Computed values

MgZnGeS4 (space group I-4) was studied in mBEEF, where its volume of the unit cell (Z = 2) equals 312.1 Å³.
Within DFT-HSE06, Al6AsP2Sb3 (space group P3m1, #156) is found to have a volume of the unit cell (12 atoms) of 301.3 Å³ and a volume per atom of 25.11 Å³.
Within DFT-PBEsol, intermetallic TaVAu4Ni2 (space group C222, #21) is found to have a volume of the unit cell of 238.5 Å³ and a number of formula units Z of 2.
Within EAM (force field), Co2PtNi2 (space group C2/m) is found to have a volume of the unit cell (Z = 2) of 114.9 Å³ and a volume per atom of 11.49 Å³.
yttrium fluoride (YF3) (space group P63/mmc, #194) was studied in DFT-PBEsol, where its volume of the unit cell (8 atoms) equals 91.09 Å³.
Within DFT-r2SCAN, intermetallic Ti5Cu3 (space group P4/mmm, #123) is found to have a volume of the unit cell (8 atoms) of 119.6 Å³.
Within MACE-MPA-0 (machine-learned potential), cubic BiLi3 (space group Fm-3m, #225) is found to have a volume of the unit cell of 303.9 Å³, a number of formula units Z of 4 and a volume per atom of 18.99 Å³.
Within r²SCAN+rVV10, silver bismuth tin telluride (AgBiSn3Te5) (space group R3m, #160) is found to have a volume of the unit cell (hexagonal axes) of 924.6 Å³, a number of atoms in the cell of 30 and a volume per atom of 30.82 Å³.
Bi3InS2SeTe3 (space group Imm2, #44) was studied in DFT-r2SCAN, where its volume of the unit cell equals 588.6 Å³ and its number of formula units Z equals 2.
H3NaO6Se2 (space group P21/c, #14) was studied in DFT-PBEsol, where its volume of the unit cell equals 281.8 Å³, its number of formula units Z equals 2 and its volume per atom equals 11.74 Å³.
Li2GaScO4 (space group I-4) was studied in DFT-HSE06, where its volume of the unit cell (Z = 2) equals 185.2 Å³.
hafnium molybdenum silicide (HfMoSi) (space group P4/nmm, #129) was studied in DFT-r2SCAN, where its volume of the unit cell (Z = 2) equals 100.1 Å³.
Ag4Ni5 (space group I4/mmm) was studied in DFT-r2SCAN, where its volume of the unit cell (18 atoms) equals 244.3 Å³ and its volume per atom equals 13.57 Å³.
Within DFT-HSE06, Sr4Ga6O13 (space group Iba2) is found to have a volume of the unit cell (92 atoms) of 1136 Å³.
Co2IrAl3 (space group P4/mmm) was studied in MACE-MPA-0 (machine-learned potential), where its volume of the unit cell (Z = 1) equals 73.97 Å³.
Within PBE+D3, RbPSe6 (space group Pca21) is found to have a volume of the unit cell of 895.0 Å³, a number of atoms in the cell of 32 and a volume per atom of 27.97 Å³.